Calculations on InAlN2 in R3m with GGA-PBEsol yield a harmonic average of the effective mass of holes over crystal directions of 0.329 m0, a Hill shear modulus of 74.81 GPa, a Young's modulus E in the Hill approximation of 194.5 GPa, a C11 of 278.0 GPa and a C12 of 103.7 GPa.
With GW (G0W0 from r²SCAN), we obtain for Sc4O7H3F in #8 a calculated band gap of 7.28 eV.
Calculations on a sheet of ZrSeTe in P3m1 (3 layers) with PBE+D3(BJ) (remark: doubtful) yield an E_vac − E_F of 4.86 eV.
With PET-OMat-S (machine-learned potential), we obtain for Cd2SSe in #156 (keeping the Hg2SSe lattice) a Hill shear modulus of 16.68 GPa, a Young's modulus E in the Hill approximation of 44.12 GPa, a C11 of 64.56 GPa, a C12 of 32.93 GPa, a C13 of 26.14 GPa and a C33 of 72.96 GPa.